Q: What does r²SCAN give for LaCu4Ag (F-43m)?
A: The ω_p is 3.54 eV, the RMS Fermi velocity is 4.37 ×10⁵ m/s and the λ × ρ_0 is 18.8 ×10⁻¹⁶ Ω m².